| formula | space group | system | measured | functional | formation enthalpy [eV/atom] |
|---|---|---|---|---|---|
| orthorhombic SrCuGa2 | #63 | - | - | r²SCAN | -0.41 |
| triclinic AgC2Sb | #2 | - | - | r2SCAN+rVV10 | 0.05 |
| tetragonal MnCu4S5 | #82 | - | - | r²SCAN | -0.45 |
| tetragonal TaIrCo6 | #123 | - | - | GGA-PBEsol | -0.07 |
| Hf2ZrV2Se10 | C2/m | sheet, 1 layer | - | rVV10 | -0.88 |
| TiPdNiAl | P-6m2 | - | - | r²SCAN | -0.62 |
| YHfNi | P4/nmm | - | - | HSE | -0.33 |
| monoclinic Ge4Se3S | #6 | - | - | r2SCAN+rVV10 | -0.23 |
| tetragonal AgZn2InO4 | #121 | - | - | r²SCAN | -1.28 |
| hexagonal Y3CuGeSe7 | #173 | - | - | r²SCAN | -1.48 |
| triclinic Ag8MgAs7Se16 | #2 | - | - | r2SCANh | -0.18 |
| cubic Mn2FeGa | - | - | - | MACE-MPA-0 (machine-learned potential) | -0.06 |
| cubic NiInGe | #216 | - | - | RPA@r2SCAN | -0.09 |
| pyrite-type platinum dioxide | - | - | PtO2 (phase not stated): formation enthalpy = -134 kJ/mol (298 K) | r²SCAN | -0.57 |
| YAuSe2 | Pmn21 | - | - | r2SCAN+rVV10 | -1.33 |
| PtBr2 | P21/c | - | PtBr2 (phase not stated): formation enthalpy = -82 kJ/mol (298 K) | r²SCAN | -0.43 |